1. monoclinic K3BAs2 in C2/c, no. 15, evaluated at temperature T = 300 K: r2SCAN+rVV10 median free path (heat carriers) 15 nm, median speed (heat carriers) 2.2 km/s, median lifetime (heat carriers) 6.4 ps
2. monoclinic TaAc2LiO6 in P2_1/c, no. 14: r²SCAN volume 13.5 Å³/atom
3. monoclinic CrAlGa2S6 in C2/c, no. 15: r²SCAN largest spin moment within a sphere 2.73 μB
4. trigonal InRh3Sc2 in P-3m1, no. 164: r²SCAN electrons per atom (filled shells, Sc 3d) 1.8, band centre from the Fermi level (filled shells, Sc 3d) -2.78 eV, electrons per atom (filled shells, Rh 4d) 8.4, band centre from the Fermi level (filled shells, Rh 4d) -2.84 eV, electrons per atom (filled shells, In 5s) 1.1, band centre from the Fermi level (filled shells, In 5s) -6.71 eV
5. rhombohedral PdF3 in R-3c, no. 167, +3.6% [1-100]/[11-20] shear strain: r²SCAN density of states within about 0.2 eV of the Fermi level 0.556 states/eV per atom, energy relative to the unstrained cell 0.841 meV/atom, shear stress 0.574 GPa
6. tetragonal CrPdSbO6 in P4_2nm, no. 102, evaluated at temperature T = 300 K: r2SCAN+U lattice thermal conductivity (a) 25 W/(m K), lattice thermal conductivity (b) 25 W/(m K), lattice thermal conductivity (c) 37 W/(m K)
7. NiWxMo1−xO4 (x = 0.125) in P2/c, no. 13, random mixed crystal: HSE calculated band gap 3.32 eV
8. CuGePS in R3m, at 300 K: r²SCAN cubic forces at classical thermal displacements percent of harmonic 17, four phonon percent of heat carrying phonons scattering 12, tunnelling percent of conductivity 0.00
9. C12H12BrIO2 in P-1: r2SCAN+rVV10 electron density of states mass 9.4 m_e, effective density of conduction states at 300 K 7.3e+20 per cm³, distance to the next conduction band 0.00 eV, hole mass 9.3 m_e, hole density of states mass 9.9 m_e, effective density of valence states at 300 K 7.8e+20 per cm³
10. hexagonal IrTiSc in P-62m, no. 189: OFR2 calculated band gap 0.00 eV
11. cubic Cr2GeS4 in Fd-3m, no. 227: r²SCAN volume 19.4 Å³/atom
12. orthorhombic PbRbBr3 in Pnma, no. 62: r2SCAN+rVV10 electron mass (along b) 0.28 m_e, electron mass (along a) 0.93 m_e, electron mass (along c) 11 m_e
13. orthorhombic MnMoHf in Imma, no. 74: r²SCAN density 11.06 g/cm³, energy above competing phases 44 meV/atom, cohesive energy 5.21 eV/atom, states at Fermi level 0.61 per eV per atom
14. Y6P2SbAs3 in Cm: PET-OMAD-S (machine-learned potential) bulk modulus 80 GPa
15. CrV2Te4 in Cm: PET-OMat-S (machine-learned potential) (remark: doubtful: it relaxed to a cell whose proportions differ from the given one's by over 8%) formation energy -0.26 eV/atom
16. orthorhombic Si2N2O(110) on a rhombohedral RbLuS2(10-14) substrate: r2SCAN+rVV10 work of separation 1.09 J/m², shortest distance across 2.18 Å, interface dipole 1.76 eV
17. cubic ZrRu(110) on a fcc Cu(111) substrate, coincidence cell 2: r2SCAN+rVV10 work of separation 3.59 J/m², shortest distance across 2.52 Å, contact potential -0.650 eV
18. W2Rh9Ga in P4/mmm: r²SCAN interband ε2 (3 eV) 26, interband ε2 (5 eV) 7.8
19. tetragonal SnGa4Ba4Se12 in P-42_1c, no. 114: r²SCAN formation energy -1.39 eV/atom
20. trigonal Zn2CaSb2 in P-3m1, no. 164, (10-11) surface plane, Zn-terminated, with Sb beneath: r2SCAN+rVV10 tensile surface stress averaged over directions 0.3 N/m
21. LaYAg2As4 in P4mm: r²SCAN formation energy -0.89 eV/atom
22. orthorhombic YPS in Pnma, no. 62, N_S, 4c position, (x, y, z) = (0.01, 0.25, 0.32), growth chemical potentials minimizing the defect's E_form: r2SCAN with HSE06 band edges (remark: further charges may be stable) formation energy with Fermi level at valence band top (charge +1) 3.54 eV, formation energy with Fermi level at valence band top (charge -1) 2.82 eV
23. trigonal ScAgS2 in P3m1, no. 156: B3LYP calculated smallest direct gap 3.315 eV, shear modulus (Hill average) 25.19 GPa, Young's modulus (Hill average) 66.79 GPa, elastic constant C11 106.1 GPa, elastic constant C12 38.62 GPa, elastic constant C13 43.37 GPa
24. monoclinic Fe2Zr2Ge2C in C2/m, no. 12: r²SCAN plasma frequency 2.32 eV, rms Fermi velocity 3.33 ×10⁵ m/s, resistivity times mean free path 32.6 ×10⁻¹⁶ Ω m², lowest plasma frequency 2.07 eV, highest plasma frequency 2.59 eV, resistivity times mean free path along best axis 27.0 ×10⁻¹⁶ Ω m²